First-principles data

When In2GaP3 (space group Cc) is calculated with DFT (LDA), the unit-cell volume (24 atoms) is 550.6 Å³. We ran DFT-r2SCAN on La₂O₂(O₂) (space group No. 152) and found that its unit-cell volume (18 atoms) is 279.4 Å³.